Simulation summary

hexagonal LiPt2 intermetallic (P63/mmc, No. 194) / r2SCAN / volume of the conventional unit cell 200.2 Å³ / number of atoms in the cell 12
cubic LuCo5 intermetallic (F-43m, No. 216) / r2SCAN / unit cell volume (24 atoms) 313.2 Å³
Ni3Ga3Si4 (Im-3m) / r2SCAN / volume of the conventional unit cell (40 atoms) 539.6 Å³ / volume per atom 13.49 Å³
rhombohedral neodymium aluminate / r2SCAN / unit-cell volume (hexagonal axes, 30 atoms) 318.3 Å³
cubic cesium mercury bismuth fluoride (Cs2HgBiF6) (Fm-3m, No. 225) / PBEsol / unit-cell volume (40 atoms) 875.9 Å³
KMn2FeO6 (C2/m) / r²SCAN+U / cell volume (Z = 2) 280.8 Å³
PtSO4 (Pccm) / r2SCAN / cell volume V (12 atoms) 161.5 Å³
Co6Ga4Sn3Ge (C2) / r2SCAN / unit cell volume 404.7 Å³ / number of formula units Z 2
laitakarite (Bi4Se3) (R-3m, No. 166) / r²SCAN+D3(BJ) / unit cell volume (hexagonal axes, Z = 3) 643.5 Å³ / volume per atom 30.64 Å³
trigonal hafnium molybdenum nitride (HfMoN) (P3m1, No. 156) / LDA / volume of the unit cell (Z = 1) 39.55 Å³
alpha-CF4 (C2/c) / r²SCAN+D4 / volume of the unit cell (Z = 4) 251.4 Å³
cubic Mg2Sr intermetallic (Fd-3m, No. 227) / r2SCAN / volume of the unit cell 752.3 Å³ / number of atoms in the cell 24
monoclinic iridium nickel silicide (IrNi3Si4) (Pm, No. 6) / PET-OMat-S (machine-learned potential) / unit cell volume (8 atoms) 102.7 Å³
Ga7YP8 (P3m1) / PBE / unit cell volume 354.3 Å³ / number of atoms in the cell 16
monoclinic Ag2CdGeS3Se (Cm, No. 8) / HSEsol / cell volume 369.2 Å³ / number of atoms in the cell 16
tetragonal GeLi2Se4Sr (I-42m, No. 121) / r2SCAN / unit cell volume (Z = 2) 388.4 Å³
monoclinic strontium aluminate (SrAl2O4) (C2, No. 5) / GAM / volume of the conventional unit cell (28 atoms) 401.2 Å³ / volume per atom 14.33 Å³
Sn2F3I (Cmcm) / PBEsol / volume of the conventional unit cell 526.4 Å³ / number of formula units Z 4
orthorhombic lead zirconium hafnium oxide (Pb3ZrHf2O9) (Amm2, No. 38) / PBEsol / volume of the unit cell 428.0 Å³ / number of formula units Z 2
cubic MgPt2Al intermetallic (Fm-3m, No. 225) / r2SCAN / unit-cell volume (Z = 4) 237.1 Å³
Pt4Pb (I4/m) / TM / unit cell volume 165.5 Å³ / number of formula units Z 2
tetragonal rubidium zinc antimonide (RbZn2Sb2) (I4/mmm, No. 139) / PBEsol / unit cell volume (10 atoms) 279.0 Å³ / volume per atom 27.90 Å³
cubic Ir2AlGa intermetallic (Fm-3m, No. 225) / WC / unit cell volume (16 atoms) 217.9 Å³ / volume per atom 13.62 Å³
orthorhombic tantalum vanadium germanide (TaVGe) (Imma, No. 74) / MACE-MPA-0 (machine-learned potential) / cell volume (12 atoms) 184.1 Å³
Mg3FeSi2O8 (Pmc21) / PBEsol / cell volume 293.2 Å³ / number of atoms in the cell 28 / volume per atom 10.47 Å³
rhombohedral Mg2S3TeZn2 (R3m, No. 160) / HSE06 / unit cell volume (hexagonal axes) 566.8 Å³ / number of atoms in the cell 24
tetragonal magnesium gallium selenide (MgGa2Se4) (P-42m, No. 111) / AM05 / volume of the conventional unit cell (Z = 1) 177.2 Å³ / volume per atom 25.31 Å³
rhombohedral hafnium titanium nitride (Hf2TiN2) (R-3m, No. 166) / HSE12 / unit-cell volume (hexagonal axes, 15 atoms) 192.9 Å³ / volume per atom 12.86 Å³
orthorhombic YScAg4 intermetallic (Cmmm, No. 65) / PBEsol / conventional cell volume 231.3 Å³ / number of atoms in the cell 12 / volume per atom 19.28 Å³
rhombohedral scandium indium gallium nitride (ScIn2Ga2N5) (R3m, No. 160) / PBEsol / cell volume (hexagonal axes) 407.1 Å³ / number of formula units Z 3 / volume per atom 13.57 Å³
PtNiAl2 (Fm-3m) / r2SCAN / cell volume (16 atoms) 210.6 Å³
monoclinic CeCl4I2K2 (C2/m, No. 12) / r²SCAN+rVV10 / volume of the unit cell (Z = 2) 624.2 Å³